Simulation summary

At the r2SCAN level, Eu1 N3 Ni3 (Pmm2, orthorhombic) shows a cell volume V (35 atoms) of 543.5 Å³ and a volume per atom of 15.53 Å³.
At the r2SCAN level, ZrIn2 (I41/amd) shows a cell volume V of 532.3 Å³, a number of atoms in the cell of 24 and a volume per atom of 22.18 Å³.
At the r2SCAN level, B1 Be2 F2 Na1 O3 (C2, monoclinic) shows a cell volume V (18 atoms) of 182.2 Å³.
At the PET-MAD-S 1.6 (machine-learned potential) level, Ag1 Ga1 Hg2 S2 Se2 (Cm, monoclinic) shows a cell volume V (16 atoms) of 409.7 Å³.
At the PBEsol level, Al2 Ca1 Mg1 Zn2 (P-3m1, trigonal) shows a cell volume V (Z = 1) of 116.3 Å³.
According to WC, SnSi7 (R3) has a cell volume V (hexagonal axes, 24 atoms) of 462.5 Å³ and a volume per atom of 19.27 Å³.
At the r2SCAN level, As2 Cs1 Cu1 Pt9 Si1 (Pmma, orthorhombic) shows a cell volume V (Z = 2) of 512.7 Å³.
According to r2SCAN, Nb1 Sb1 Sn1 (Fddd, orthorhombic) has a cell volume V of 1066 Å³ and a number of formula units Z of 16.
According to PBEsol, Ag1 Al2 Au2 Mg1 (P-3m1, trigonal) has a cell volume V of 99.25 Å³ and a number of formula units Z of 1.
At the optPBE-vdW level, stannite-type Cu2HgSnTe4 shows a cell volume V of 509.0 Å³ and a number of formula units Z of 2.
At the r2SCAN level, In2BAl5N8 (Cm) shows a cell volume V of 351.3 Å³ and a number of formula units Z of 2.
According to PET-OMat-S (machine-learned potential), Ag1 As1 Li2 Te4 (I-42m, tetragonal) has a cell volume V (16 atoms) of 495.5 Å³.
According to PBEsol, Fe1 La2 Mg1 Se6 (R-3, rhombohedral) has a cell volume V (hexagonal axes, 30 atoms) of 674.5 Å³ and a volume per atom of 22.48 Å³.
At the r2SCAN+rVV10 level, HgZn3Se4 (P-43m) shows a cell volume V (8 atoms) of 191.5 Å³.
According to PBEsol, Cu3AgI4 (P-43m) has a cell volume V of 223.5 Å³, a number of formula units Z of 1 and a volume per atom of 27.94 Å³.
According to r2SCAN, CsIn2SbAs (I4mm) has a cell volume V of 355.2 Å³, a number of formula units Z of 2 and a volume per atom of 35.52 Å³.
At the r2SCAN+rVV10 level, Sc2AsTe (R-3m) shows a cell volume V (hexagonal axes, Z = 3) of 272.1 Å³.
At the r2SCAN+rVV10 level, B1 Ba1 Be2 F3 O3 (P63, hexagonal) shows a cell volume V of 690.6 Å³ and a number of formula units Z of 6.
At the mBEEF level, Al2 Lu1 Mg1 Pt2 (P-3m1, trigonal) shows a cell volume V of 102.7 Å³ and a number of formula units Z of 1.
According to SevenNet-l3i5 (machine-learned potential), double perovskite Ba2CoMoO6 has a cell volume V (40 atoms) of 552.4 Å³ and a volume per atom of 13.81 Å³.
At the r2SCAN level, O6 Sn2 Tc1 (P-31m, trigonal) shows a cell volume V (Z = 1) of 103.6 Å³ and a volume per atom of 11.51 Å³.
At the PBEsol level, Co1 Ir3 Sn4 (R3, rhombohedral) shows a cell volume V (hexagonal axes, 24 atoms) of 401.9 Å³.
According to MACE-MPA-0+D3(BJ) (machine-learned potential), Br1 Sb1 Se1 (P3m1, trigonal) has a cell volume V of 91.54 Å³ and a number of formula units Z of 1.
At the r2SCAN+rVV10 level, Ba1 Pd2 Sn1 (Pnma, orthorhombic) shows a cell volume V (16 atoms) of 383.0 Å³.